At the DFT-PBE level, Ca2CoFeO6 (P21/c) shows a net magnetic moment per formula unit of 4.51 μB.
At the WC level, C38-type manganese aluminum germanide shows a total spin moment of 1.74 μB/formula unit.
According to DFT-PBE, dimanganese phosphide (Mn<sub>2</sub>P) (P-62m, hexagonal) has a magnetic moment per formula unit of 3.46 μB.
At the r2SCAN+rVV10 level, thallium strontium plutonium chloride (Tl<sub>2</sub>SrPuCl<sub>8</sub>) (P2/m, monoclinic) shows a magnetic moment per formula unit of 0.00 μB.